Calculated properties

## C$_{7}$H$_{3}$OClF$_{2}$ (space group P$\bar{1}$, #2)
r2SCAN+rVV10 results
gap slope with pressure: -155 meV/GPa
calculated gap slope with log volume: 1.89 eV
calculated least direct gap slope with log volume: 1.90 eV
hydrostatic bulk modulus: 12.2 GPa

## calcium titanium sulfide (space group Pnma, #62)
r2SCAN + spin-orbit coupling results
remark: The undoped crystal's own electrons and holes change the coefficient by 10 μV/K or more up to 10¹⁸ per cm³ at 600 K and up to 10¹⁹ at 900 K, and the second set's often at heavier doping and lower temperature too. Those values, of which some even have their sign reversed, hang on the gap, and on giving electrons and holes the same relaxation time. r2SCAN usually makes a gap too narrow. HSE06 gives these bands a gap of 1.00 eV
undoped Seebeck coefficient (300 K): 18 μV/K
undoped Seebeck coefficient (600 K): -52 μV/K
undoped Seebeck coefficient (900 K): -76 μV/K

## ThTa$_{3}$Ni$_{2}$(30$\bar{3}$1) surface (space group P6/mmm, #191), ISPIN = 1
r2SCAN results
work function: 3.9 eV

## ordered W$_{0.5}$Mo$_{0.5}$Te$_{2}$ (space group P$\bar{6}$m2, #187), carriers: holes
PBEsol, with HSE06's band energies results
hole mobility from full matrix elements, along the best axis: 1100 cm²/(V s)
hole mobility in the basal plane: 1100 cm²/(V s)
hole mobility along c, where the crystal is tetragonal, trigonal or hexagonal: 270 cm²/(V s)
weighted hole mobility, the mobility times the density-of-states mass to the power 3/2: 380 cm²/(V s)
momentum relaxation time of holes: 240 fs
size of the Seebeck coefficient with 10¹⁸ holes per cm³, by that model: 380 μV/K

## NaMo$_{2}$O$_{2}$(PO$_{4}$)(P$_{2}$O$_{7}$) (space group P2$_{1}$/c, #14)
HSE06 results
calculated band gap: 2.9 eV

## Ba$_{3}$CrTi$_{2}$O$_{9}$ (space group C2/m, #12)
r2SCAN+U results
bulk modulus: 174 GPa

## CrMnB4 (space group P6/mmm)
r2SCAN results
bulk modulus: 210 GPa

## Na3LiFe4O12 (space group R3)
HSE06 results
calculated band gap: 2.3 eV

## CuVTe$_{2}$ (space group P2$_{1}$/m, #11)
r2SCAN results
calculated band gap: 0.0 eV

## NaInSTe (space group Cc, #9)
PBEsol results
lowest optical phonon at the zone centre (negative if imaginary): 36.01 cm⁻¹
mean electronic relative permittivity: 5.750
long-wavelength refractive index (mean over directions): 2.398

## L21 LaCu$_{2}$In(100) surface, outermost layer a half-occupied layer of Cu, subsurface LaIn
r2SCAN results
surface energy: 1.0 J/m²

## caesium hexafluorohafnate (space group P$\bar{3}$m1, #164), Cl-on-F substitution (ClF)
HSE06 results
transition level above valence band (+2/0): 1.84 eV
transition level below conduction band (+2/0): 7.74 eV

## In$_{5}$Ga$_{2}$P$_{3}$As$_{4}$ (space group R3m, #160)
r2SCAN results
remark: doubtful: the gap is so narrow that the bands may be inverted
mean electron effective mass: 0.04 electron masses

## Hg$_{2}$OsCl$_{8}$ (space group C2/m, #12)
r2SCAN+rVV10 results
hole mass (at 8° from the normal to the bc plane): 2.2 m_e
hole mass (at 8° from c): 6.4 m_e
hole mass (along b): 10 m_e

## Mg$_{3}$ZnAg$_{2}$F$_{10}$ (space group Cm, #8)
HSE06 results
energy of mixing from Mg2AgF5 and Zn2AgF5 in the Cmcm structure: 0.122 meV/atom

## ordered Ta$_{0.5}$Nb$_{0.5}$S$_{2}$ (space group P$\bar{3}$m1, #164), ε$_{biax}$ = +1% in the (0001) plane
r2SCAN+D3(BJ) results
lattice constant a: 3.359 Å
lattice constant c: 23.99 Å
density: 5.698 g/cm³
mean distance to the nearest neighbour: 2.477 Å
shortest distance from Ta to its first shell of neighbours: 2.476 Å
longest distance from Ta to its first shell of neighbours: 2.477 Å